- tetragonal Ni4Ag (I4/m, No. 87): r²SCAN (remark: another spin order may be lower) total magnetic moment 2.68 μB/formula unit